Computed values

Task: estimate the PBEsol result for hexagonal MnCoGe [P63/mmc] (+2.4% biaxial strain in the (10-10) plane).
Answer: calculated band gap 0.0 eV

Task: estimate the HSE06 result for MoZn₃(1 1 1) [Pm-3m] (t_film = 8.8 Å).
Answer: calculated band gap 0.0 eV

Task: estimate the HSE06 result for FrPtF₆ [R-3m] (under biaxial strain of +2% in the (0001) plane, other dimensions fixed).
Answer: calculated band gap 0.0 eV

Task: estimate the HSE06 result for β-Mg3As2 [P-3m1].
Answer: calculated band gap 1.5 eV
As measured, Mg3As2 (cubic, Ia-3) has a band gap of 2.6 eV.

Q: What does r2SCAN+rVV10 give for lithium yttrium bromide [C2]?
A: The calculated band gap is 4.6 eV.

Task: estimate the HSE06 result for RbCd₄P₃ [R-3m].
Answer: calculated band gap 0.6 eV

Q: What does r2SCAN give for Ba₃Ga₂Al₃ [Cmcm]?
A: The calculated band gap is 0.0 eV.

Q: What does r2SCAN give for Mg2SnO4 [P-3m1]?
A: The calculated band gap is 2.7 eV.

Task: estimate the AM05 result for CaMg₂NAs [P4/mmm].
Answer: calculated band gap 0.0 eV

Task: estimate the HSE06 result for Rb₂SrV₃F₁₂ [C2/m].
Answer: calculated band gap 1.0 eV

Q: What does HSE06 give for YAl15N16 [Pmm2]?
A: The calculated band gap is 3.7 eV.

Task: estimate the HSE06 result for CsGaP [P4₂/mcm].
Answer: calculated band gap 1.0 eV

Q: What does r2SCAN+rVV10 give for KTaI₆ [F-43m]?
A: The calculated band gap is 1.0 eV.

Q: What does HSE06 give for NaAg2(HF2)F2 [Fmm2]?
A: The calculated band gap is 2.6 eV.

Task: estimate the r2SCAN result for the (100) surface of BaPt2Zn4 [P42/mnm] (3.9 Å film).
Answer: calculated band gap 0.0 eV

Q: What does r2SCAN give for Pd₇InSn₂ [I4/mmm]?
A: The calculated band gap is 0.0 eV.

Task: estimate the r2SCAN result for Na4CeO4 [C2/m].
Answer: calculated band gap 2.5 eV

Q: What does GW (G0W0 from HSE06) give for Cs₄WS₅ [P2₁/m]?
A: The calculated band gap is 2.3 eV.

Task: estimate the r2SCAN result for NaPSSe₂ [Immm].
Answer: calculated band gap 1.3 eV

Q: What does rVV10 give for C6H9N3S2 [P21]?
A: The calculated band gap is 1.7 eV.

Q: What does HSE06 give for Pb5S2Se2Te [R3m] (+2% uniaxial strain along [0001], other dimensions held)?
A: The calculated band gap is 1.0 eV.

Task: estimate the HSE06 result for RbBaHgBi [F-43m].
Answer: calculated band gap 1.1 eV

Task: estimate the r2SCANh result for Ag₈PbMg₁₆HgGa₆S₃₂ [P-42m].
Answer: calculated band gap 1.5 eV

Task: estimate the HSE06 result for C15H16O2S2 [P-1].
Answer: calculated band gap 4.1 eV

Task: estimate the r2SCAN result for FeGa2Se2S2 [C2].
Answer: calculated band gap 0.7 eV

Task: estimate the HSE06 result for a random solid solution of PbₓSn₁₋ₓO (x = 0.25) [P4/nmm].
Answer: calculated band gap 0.6 eV

Q: What does r2SCAN+D3(BJ) give for Cu2VTeS3 [Cm]?
A: The calculated band gap is 0.0 eV.

Task: estimate the HSE06 result for TlMgPuCl₆ [P-31c].
Answer: calculated band gap 3.6 eV

Q: What does r2SCAN give for BaCaZnTe₃ [Pnma]?
A: The calculated band gap is 1.8 eV.

Q: What does HSE06 give for AgMg₂NpO₆ [R3]?
A: The calculated band gap is 2.0 eV.

Q: What does HSE06 give for Ca₃Ga₂O₆ [R-3m]?
A: The calculated band gap is 4.2 eV.

Task: estimate the PBE0 result for Ba2La2O5 [P21/c] (remark: doubtful: the step to a band edge, which was taken from another method's bands, may not hold here).
Answer: calculated band gap 6.0 eV